We ran r²SCAN on TlBa2CoO5 (P4/mmm) and found that its cell volume V (Z = 1) is 137.8 Å³.
We ran r²SCAN on SmYCo4 (F-43m) and found that its cell volume V is 375.1 Å³, its number of atoms in the cell is 24 and its volume per atom is 15.63 Å³.
We ran PBEsol on Cd5Cu (Pmmm) and found that its cell volume V is 115.2 Å³ and its number of formula units Z is 1.
We ran optB86b-vdW on BiSiS3 (R-3) and found that its cell volume V (hexagonal axes) is 727.5 Å³, its number of formula units Z is 6 and its volume per atom is 24.25 Å³.